Computed values

According to r2SCAN+rVV10, AcS4Sr2Tl in P2/m has a hole mass (at 10° from [101]) of 0.36 m_e, a hole mass (along b) of 0.55 m_e and a hole mass (at 11° from [10−1]) of 1.9 m_e.
At the r²SCAN level, Cs2PdO2 in Immm shows a volume of 20 Å³/atom.
According to r²SCAN, FePt8Rh2 in C2/m has a plasma frequency of 4.36 eV, a rms Fermi velocity of 3.27 ×10⁵ m/s, a resistivity times mean free path of 10.1 ×10⁻¹⁶ Ω m², a lowest plasma frequency of 3.86 eV, a highest plasma frequency of 4.88 eV and a resistivity times mean free path along best axis of 8.09 ×10⁻¹⁶ Ω m².
According to r²SCAN, Ga3Rh2 in I4/mmm has an absorption of a small sphere in water (400 to 700 nm) of 14 μm²/μm³ and an absorption of a small sphere in water (700 to 1350 nm) of 6.8 μm²/μm³.
According to HSE06, Mn2O6SrY in Pmn2_1 has a calculated gap of one spin of 4.58 eV.
According to r2SCAN+rVV10, HgCd2Te2Se in Cmc21 has a density of 6.45 g/cm³, an energy above competing phases of 35 meV/atom and a cohesive energy of 2.27 eV/atom.
At the r2SCAN and r2SCAN+rVV10 level, NbS4Tl3 in I-43m shows a largest Pockels coefficient of 0.96 pm/V, a largest n3r of 16.7 pm/V, a largest n3r over the permittivity along the field of 0.94 pm/V and a refractive index of 2.59.
At the r²SCAN level, GaGePd in F-43m shows a formation energy of -0.3 eV/atom.